First-principles data

compound  symmetry  theory  remark  result
triclinic NaBr3  P-1, No. 2  B1WC  -  unit cell volume 267.2 Å³; number of formula units Z 2; volume per atom 33.40 Å³
monoclinic Ta8Nb3  C2/m, No. 12  r2SCAN meta-GGA  -  unit cell volume (22 atoms) 396.7 Å³
MgHgZnTe3  Cm  SevenNet-0 (machine-learned potential)  -  cell volume V (Z = 2) 402.0 Å³; volume per atom 33.50 Å³
tetragonal TiNb2Al  P4_2/mmc, No. 131  DFT (PBEsol)  -  volume of the unit cell 134.0 Å³; number of atoms in the cell 8
trigonal CsPbYI6  P312, No. 149  r2SCAN+rVV10  -  cell volume V 449.8 Å³; number of formula units Z 1
rhombohedral SrCa3O4  R-3m, No. 166  SevenNet-l3i5+D3(BJ) (machine-learned potential)  -  cell volume (hexagonal axes) 350.0 Å³; number of atoms in the cell 24
orthorhombic Mo4Ru5Rh3Co4  Fmm2, No. 42  PET-OMat-S (machine-learned potential)  -  unit cell volume (Z = 4) 859.1 Å³
cubic NiFe  Pm-3m, No. 221  RPBE  -  cell volume V (Z = 1) 24.05 Å³
rhombohedral VHg  R-3m, No. 166  MACE-MPA-0 (machine-learned potential)  not the ground state  conventional cell volume (hexagonal axes, Z = 3) 106.0 Å³
rock-salt ScC  -  DFT-LDA  -  cell volume V (8 atoms) 97.37 Å³
TaVW2  Fm-3m  PET-MAD-S 1.6 (machine-learned potential)  -  volume of the unit cell 252.9 Å³; number of formula units Z 4; volume per atom 15.80 Å³
monoclinic HgWCl6  C2/m, No. 12  r2SCAN+U+rVV10  -  unit cell volume 419.8 Å³; number of atoms in the cell 16